First-principles data

crystal	system	method	zero-phonon energy for electron capture at a centre of charge 0 [eV]	Franck-Condon shift dFC for capture of an electron by a center of charge 0 [eV]	mean phonon energy Eph for capture of an electron by the 0 charge state [meV]	Huang–Rhys factor S (lower bound, electron capture, q = 0)	classical ΔEb for nonradiative electron capture at charge 0 [eV]	luminescence band maximum for radiative capture of an electron by the defect with charge 0 [eV]
elpasolite Cl6Cs2ErNa	oxygen-for-chlorine substitution	r²SCAN+rVV10 with HSE06 band edges	4.34	1.47	32	45.8	1.39	2.86